formula; space group; case; method; remark; result; observed
Y2MoTe3O12; Pnma; (100) surface; r2SCAN+rVV10; -; surface energy per unit area 0.32 J/m^2; -
triclinic ScPtF6; P-1; -; r2SCAN+SOC; -; V/N 14.0 Å³ per atom; -
Hg3ZnS3Se; P3m1; -; MACE-MPA-0 (machine-learned potential); -; "single-crystal elastic constant C44 12.46 GPa; ν_H 0.361; longitudinal sound speed in the polycrystalline material 3.152 km/s; transverse sound velocity v_t of the polycrystalline aggregate 1.472 km/s; Debye temperature from elastic wave velocities 166.3 K"; -
Ba2Pd2Al; Fdd2; -; r2SCAN meta-GGA; -; "average QTAIM atomic volume of Ba 28.6 Å^3; average QTAIM atomic volume of Pd 30.3 Å^3; average QTAIM atomic volume of Al 19.0 Å^3"; -
ZnMo2O7; P21; holes; HSE06+SOC; The holes are so heavy that they may hop rather than move in bands, which the calculation assumes; "thermopower S with 1e+18 carriers/cm³ at 900 K 799 μV/K; thermopower S with 1e+19 carriers/cm³ at 900 K 601 μV/K; thermopower S with 1e+20 carriers/cm³ at 900 K 402 μV/K; thermopower S with 1e+21 carriers/cm³ at 900 K 201 μV/K"; -
CaLaBiTe; R3m; -; DFT-LDA; without LO-TO splitting; highest optical phonon frequency at Γ 186 cm-1; -
LiBa4Ga5Se12; P-421c; on the r2SCAN+rVV10 structure; G₀W₀@r2SCAN, plus r2SCAN's shift by spin-orbit coupling; -; calculated electronic band gap 3.35 eV; -
tetragonal Cd2OS; I-42d; -; r2SCAN+rVV10; -; "shear modulus 15 GPa; elastic modulus 42 GPa"; -
Zn2InO2(PO4); C2/c; -; r2SCAN meta-GGA; -; "E_above_hull 36 meV/atom; atomisation energy per atom 4.55 eV per atom; ρ 5.32 g/cm3"; -
rhombohedral aluminum arsenite; R-3; -; r2SCAN+rVV10; -; V/N 12.3 Å³ per atom; -
Fm-3m Cu(110)/F-43m GaSb(110) Schottky contact; -; -; r2SCAN+rVV10 with HSE06 band edges; this method failed a lab check: a barrier's change between two metals on one substrate; "Schottky barrier to the conduction band 0.375 eV; Schottky barrier to the valence band 0.240 eV"; Cu on GaSb: Schottky barrier for electrons 0.47 eV (300 K, n-type, highest reported value)
tetragonal CoPd2Ag; P4/mmm; -; r2SCAN meta-GGA; -; calculated electronic band gap 0.00 eV; -
CaMg2In3; P63/mmc; -; r2SCAN meta-GGA; -; "main component V_zz of the EFG tensor at Ca -0.39 ×10²¹ V/m²; calcium electric field gradient (EFG) asymmetry parameter 0.00; abs(C_Q) for Ca 0.388 MHz; highest NQR transition frequency for Ca 0.083 MHz; main component V_zz of the EFG tensor at Mg 0.98 ×10²¹ V/m²; magnesium electric field gradient (EFG) asymmetry parameter 0.00"; -
orthorhombic Fe5Zn2B2; Cmce; -; HSE06 hybrid DFT; -; calculated electronic band gap 0.00 eV; -
rhombohedral LaFe6Ni2TlSb24; R-3; temperature: 300; Boltzmann equation in r2SCAN; -; "mean phonon thermal conductivity at 300 K calculated with the r2SCAN functional 2.41 W/(m K); minimum over directions of the lattice thermal conductivity κ_l at 300 K from r2SCAN Boltzmann transport 2.31 W/(m K); κ_L anisotropy (max/min) at 300 K from the r²SCAN phonon BTE 1.13; r2SCAN BTE mode-averaged phonon linewidth normalized by frequency at 300 K 0.81 %; ratio of coherence conductivity κ_c to total lattice thermal conductivity κ_L at 300 K (BTE with the r2SCAN functional) 9.61 %"; -
monoclinic K2Al2Se3Te; C2; -; HSE06 hybrid DFT; -; calculated smallest direct gap 3.516 eV; -
C15 ZrFe2; Fd-3m; -; PBEsol+DMFT; -; "long-time d-shell moment in the paramagnet (maximum over sites) 1.001 μB; largest instantaneous d-shell magnetic moment 2.066 μB; m*/m_band 2.234"; -
tetragonal Sr2OTe; P4/nmm; P at the Te position, 1 in 8; r2SCAN+rVV10; -; cell spin magnetic moment 1 μB; -
tetragonal Ba8AuAs5; I-4; -; r2SCAN+rVV10; -; calculated minimum vertical band gap in the presence of SOC 0.93 eV; -
rhombohedral NaAg2AsCl6; R3; -; r2SCAN+rVV10; -; barycentre of the filled part of the Cl 3p band referenced to the valence band edge E_v -2.66 eV; -
orthorhombic ScB2C2; Pbam; -; r2SCAN meta-GGA; metallic, and in good metals electrons carry most of the heat; "K/μ 1.25; longitudinal elastic wave velocity (v_l) 11.3 km/s; S-wave velocity V_S 7.01 km/s; v_m 7.72 km/s; Debye temp. 1096 K; minimum lattice thermal conductivity 3.2 W/(m K)"; -
CoNi5Al2; Amm2; -; r2SCAN meta-GGA; -; compression modulus 194 GPa; -
Sc2Ni4ZnGa3; P-4m2; -; r2SCAN meta-GGA; -; "bare intraband plasma frequency ħω_p 4.40 eV; unscreened plasma energy (minimum over polarisation directions) 3.14 eV; lowest plasmon energy 14.49 eV; localised surface plasmon Q factor (−ε_1/ε_2) for 633 nm light 0.25; solar-weighted absorptance of an optically thick sample 37 %; visible light transmittance of a 10 nm film 29 %"; -
tetragonal MnNi2Ir; I-4m2; -; r2SCAN meta-GGA; -; "volume-specific absorption cross-section σ_abs/V of a small sphere in H₂O (400–700 nm) 9.5 μm²/μm³; volume-specific absorption cross-section σ_abs/V of a small sphere in H₂O (700–1350 nm) 3.5 μm²/μm³"; -